Simulation summary

| Formula | Space group | Case | Functional | Result |
|---|---|---|---|---|
| β-Ga2O3(100) contacted by TaPd3 | - | - | r2SCAN | interfacial energy 0.04 J/m^2 |
| SrMgSbI | R-3m | - | r2SCAN+rVV10 | electron affinity EEA of the free-standing monolayer 3.66 eV; geometric thickness of one layer (without vdW radii) 11.49 Å; layer strain upon isolation from the bulk 0.0 %; centre-to-centre layer separation in the crystal 14.82 Å; shortest distance between atoms in adjacent layers 4.32 Å |
| MgCdO2 | R-3m | - | r2SCAN | net magnetic moment μ 0.0 μ_B/atom |
| Ga6AlBN4As4 | P1 | -1.5% biaxial strain in the (001) plane | PBEsol | V/N 15 Å^3/atom |
| YTaSn | P4/nmm | - | r2SCAN | magnetization 0.098 T; spin polarization at the Fermi level 32 % |
| AgCrF4 | P21/c | - | r2SCAN+U shifted to the HSE06 gap | refractive index at 13° from [001] at a wavelength of 589 nm 1.65; b-axis refractive index at 589 nm 1.67; refractive index for 589 nm light polarised at an angle of 21° to the a-axis 1.73 |
| PdS2O5 | Cmcm | - | r2SCAN+rVV10 shifted to the HSE06 gap | calculated absorption threshold measured from the band-gap energy 1.45 eV; direct optical absorption onset E_onset at 10 μm⁻¹ 4.10 eV; absorption coefficient at 589 nm from direct transitions 0.00 per μm; limiting efficiency of a 0.5-micrometre-thick solar cell based on the direct absorption spectrum 2.5 % |
| ScAu2Zn4 | P42/mnm | - | r2SCAN | wavelength at the reflectance minimum 490 nm; reflectance at the local minimum of the reflection spectrum 57 % |